First-principles data

monoclinic TaNbNiP (tantalum niobium nickel phosphide) [P2$_{1}$/m] was studied in r2SCAN, where its zz component of the P electric-field-gradient tensor in its principal axis system equals 0.65 ×10²¹ V/m² and its η of the EFG at P equals 0.76. Na3GaSiO5 [Pna21] was studied in r2SCAN, where its volumetric mass density equals 3.17 g/cm3, its energy above the convex hull of competing phases equals 3 meV atom⁻¹ and its E$_{coh}$ per atom equals 4.85 eV/atom. Within r2SCAN, Se in place of Si at the interface of Y3Si5(0001) on Si(111) (1.3×10¹⁴ per cm²) (remark: a lone dopant may differ; an idealized interface; this method failed its lab check) is found to have a ΔE$_{seg}$ (bulk Si → interface) of -1.66 eV, a ΔE$_{seg}$ (Y$_{3}$Si$_{5}$ bulk → interface) of 0.99 eV, a partition energy ΔE$_{part}$ (Y$_{3}$Si$_{5}$ − Si) of -2.66 eV and a ΔΦ$_{Bn}$ (doped − undoped) of -0.04 eV. Within r2SCAN+rVV10, tellurium-site bismuth (next to 3 Ba, 2 Ca and 1 Sr) in monoclinic Ba$_{2}$SrCaTe$_{4}$ (barium strontium calcium telluride) [P2/m] (substituted fraction x = 1/16) is found to have a total spin moment per cell of 1 μB and a highest spin moment of any atom of 0.488 μB. Within HSE06, a pair made of a nitrogen-site vacancy and silicon on the nitrogen site in beta-Si$_{3}$N$_{4}$ is found to have a binding energy (positive = bound) for ($\mathrm{Si_{N}}$–$\mathrm{V_{N}}$)$^{3+}$ formed from $\mathrm{Si_{N}}^{2+}$ + $\mathrm{V_{N}}^{+}$ of -0.07 eV, a binding energy (positive = bound) for ($\mathrm{Si_{N}}$–$\mathrm{V_{N}}$)$^{2+}$ formed from $\mathrm{Si_{N}}^{+}$ + $\mathrm{V_{N}}^{+}$ of 0.05 eV, a binding energy (positive = bound) for ($\mathrm{Si_{N}}$–$\mathrm{V_{N}}$)$^{+}$ formed from $\mathrm{Si_{N}}^{+}$ + $\mathrm{V_{N}}^{0}$ of 1.17 eV, a binding energy (positive = bound) for ($\mathrm{Si_{N}}$–$\mathrm{V_{N}}$)$^{0}$ formed from $\mathrm{Si_{N}}^{+}$ + $\mathrm{V_{N}}^{-}$ of 2.34 eV, a binding energy (positive = bound) for ($\mathrm{Si_{N}}$–$\mathrm{V_{N}}$)$^{2-}$ formed from $\mathrm{Si_{N}}^{-}$ + $\mathrm{V_{N}}^{-}$ of 1.54 eV and a binding energy (positive = bound) for ($\mathrm{Si_{N}}$–$\mathrm{V_{N}}$)$^{3-}$ formed from $\mathrm{Si_{N}}^{-}$ + $\mathrm{V_{N}}^{2-}$ of 1.15 eV. Within r2SCAN, the (001) facet of tetragonal Pt$_{5}$SnSi (platinum tin silicide) [P4/mmm] (top layer a half-occupied layer of PtSn, then 2 Pt) is found to have a mean in-plane tensile surface stress of 2.7 N/m. amorphous H32N31Si30B7 at 2.419 g/cm³ was studied in r2SCAN+rVV10 (remark: a learned potential made the glass; this method failed its lab check; its conductivities tend to be low), where its Allen-Feldman thermal conductivity at 600 K equals 1.14 W m-1 K-1. Within SevenNet-l3i5 (machine-learned potential), hexagonal intermetallic Ta$_{4}$Ti$_{3}$ [P6/mmm] is found to have a lowest zone-centre optic mode frequency (negative when imaginary) of 61.18 cm^-1.